[DFT-PBEsol] WC-type niobium(III) nitride: unit cell volume (2 atoms) = 21.39 Å³
[DFT (LDA)] tetragonal nickel lead phosphide (NiPb3P4) (I-42m): cell volume = 392.8 Å³, number of formula units Z = 2
[DFT-r2SCAN] orthorhombic tungsten molybdenum oxide (WMoO6) (Cmmm): unit cell volume = 715.3 Å³, number of atoms in the cell = 48, volume per atom = 14.90 Å³
[r2SCAN+rVV10] CsTlPbBr6 (P312): cell volume V = 371.8 Å³, number of formula units Z = 1
[PET-OMat-S (machine-learned potential)] L12 TiZn3 (Pm-3m): unit cell volume (Z = 1) = 60.21 Å³
[DFT-r2SCAN] V3CrRe5Al (I4/mmm): volume of the unit cell = 547.6 Å³, number of formula units Z = 4
[PET-OMAD-S (machine-learned potential)] monoclinic bismuth orthotantalate (C2): unit cell volume = 183.5 Å³, number of formula units Z = 2, volume per atom = 15.30 Å³
[Stillinger-Weber (force field)] rhombohedral Zn5STe4 (R3m): cell volume (hexagonal axes) = 795.9 Å³, number of formula units Z = 3